Computed values

| Crystal | Symmetry | Method | Magnetic moment per formula unit [μB] |
|---|---|---|---|
| KTl$_{2}$ | Fd-3m, No. 227 | r2SCAN meta-GGA | 0.00 |